DFT results

According to LDA, ordered Hg₀.₅Zn₀.₅Se₀.₅Te₀.₅ [R3m] has a ΔHf of -0.29 eV per atom.
According to PBE, Cs₂AgScCl₆ [Fm3̄m] has a mass per unit volume of 3.52 g/cm^3, an energy above the lowest-energy combination of other phases of 0 meV atom⁻¹ and a cohesive energy of 3.50 eV per atom.